Within Eliashberg theory (on r2SCAN's linear response, with PBEsol's spin-orbit correction), TiNb4W2Zn in P4mm, tetragonal (spin-orbit: if heavy) is found to have a superconducting critical temperature Tc from the isotropic Eliashberg equations of 4.3 K, an anisotropic Eliashberg Tc (r2SCAN, with any spin-orbit correction) of 4.6 K, an electron-phonon coupling parameter λel-ph of 0.72, an ω_log (r2SCAN, with any SOC correction) of 14.4 meV, a γ (r2SCAN, with SOC correction if any) of 29.92 mJ/(mol K²) and a clean-limit λL (r2SCAN, SOC-corrected where applicable) of 55 nm.

Within isotropic Eliashberg theory in r2SCAN, V5Ga2C3 in R-3m, rhombohedral is found to have a superconducting critical temperature Tc from the isotropic Eliashberg equations of 0.0 K.